Calculated properties

[r2SCAN+rVV10, averaged at 300 K] Zn₂GaAsTe₂ (space group No. 44): mean hole mass = 0.43 mₑ
[a calculation of effective masses (r2SCAN on HSE06's structure, without spin-orbit coupling)] chalcopyrite magnesium silicon arsenide: mean hole mass = 0.42 mₑ, density-of-states mass of the electrons = 0.35 mₑ, electron mass in the lightest direction = 0.34 mₑ, electron mass in the heaviest direction = 0.41 mₑ, electrons' distance to the next band at their edge = 0.65 eV, density-of-states mass of the holes = 0.41 mₑ
[r2SCAN, averaged at 300 K] SbSI (antimony sulfoiodide) (space group No. 12): mean hole mass = 1.44 mₑ
[r2SCAN+rVV10, averaged at 300 K] AlGeSe (space group No. 166): mean hole mass = 0.41 mₑ
[r2SCAN, averaged at 300 K] rosiaite-type calcium metaantimonate: mean hole mass = 4.778 mₑ
[r2SCAN+rVV10, averaged at 300 K] RbCl₃ (space group No. 166): mean hole mass = 4.26 mₑ
[r2SCAN+rVV10, averaged at 300 K] YSeI (space group No. 59): mean hole mass = 0.90 mₑ
[r2SCAN+rVV10, averaged at 300 K] Ba₃Pb₅S₈ (space group No. 166): mean hole mass = 0.22 mₑ
[a calculation of effective masses (r2SCAN on HSE06's structure, without spin-orbit coupling)] Sr₄SnS₅ (space group No. 44): mean hole mass = 0.36 mₑ, density-of-states mass of the electrons = 0.81 mₑ, electron mass in the lightest direction = 0.16 mₑ, electrons' distance to the next band at their edge = 1.53 eV, density-of-states mass of the holes = 0.79 mₑ, hole mass in the lightest direction = 0.19 mₑ
[r2SCAN+rVV10, averaged at 300 K] AuAlS₂ (space group No. 166): mean hole mass = 0.66 mₑ
[r2SCAN, averaged at 300 K] ordered MnSe₀.₅S₀.₅ (space group No. 166): mean hole mass = 0.40 mₑ
[r2SCAN, averaged at 300 K] LuTaO₄ (lutetium tantalate) (space group No. 4): mean hole mass = 2.70 mₑ